Task: estimate the r2SCAN+rVV10 result for orthorhombic SrBa3S4 (space group Cmmm, #65) (300 K).
Answer: frequency at 50% cumulative lattice thermal conductivity for 100 nm grains 59 cm^-1 and frequency at 90% cumulative lattice thermal conductivity for 100 nm grains 123 cm^-1

Task: estimate the r2SCAN result for monoclinic CrCuCaSe3 (space group P21/m, #11).
Answer: energy above hull (E_hull) 64 meV per atom, cohesive energy 3.97 eV per atom and theoretical density 5.30 g cm⁻³

Q: What does r2SCAN give for orthorhombic Ag3Sb (space group Pmmn, #59) ((010) biaxial strain, ε_∥ = +2.25%, ε_⊥ = 0)?
A: The mean density of states in a window of roughly ±0.2 eV centred on E_F is 0.196 states/eV per atom, the E_strain is 10.20 meV per atom and the mean biaxial stress (tension positive) is 3.511 GPa.

Q: What does r2SCAN+U give for cubic MoNaFr2F6 (space group Fm-3m, #225)?
A: The Weiss temperature θ_W is -1.2 K.

Task: estimate the r2SCAN+rVV10 result for TlInSe2(110) deposited on SnSe2(0001).
Answer: W_sep 0.256 J/m², shortest interfacial contact distance 3.50 Å and interface dipole Δ -0.741 eV

Task: estimate the r2SCAN+rVV10 result for orthorhombic PbSrRb2Sb2 (space group Ibam, #72).
Answer: formation energy -0.66 eV per atom

Task: estimate the HSE06 result for cubic Ni4ZnCu3O12 (space group Im-3, #204).
Answer: max abs(m) in Ni atomic spheres 0.97 Bohr magnetons and max abs(m) in O atomic spheres 0.10 Bohr magnetons

Task: estimate the r2SCAN with spin–orbit coupling result for holes in tetragonal Ti2Pr2O5S2 (space group I4/mmm, #139) (remark: The undoped crystal's own electrons and holes change the coefficient by 10 μV/K or more up to 10¹⁸ per cm³ at 900 K, and the second set's often at heavier doping and lower temperature too. Those values hang on the gap, and on giving electrons and holes the same relaxation time. r2SCAN usually makes a gap too narrow. In the DFT code and without spin-orbit coupling, HSE06 gives these bands a gap of 2.05 eV).
Answer: max. power factor/τ (T = 300 K) 4.5 ×10¹⁰ W/(m K² s), max. power factor/τ (T = 600 K) 15 ×10¹⁰ W/(m K² s) and max. power factor/τ (T = 900 K) 33 ×10¹⁰ W/(m K² s)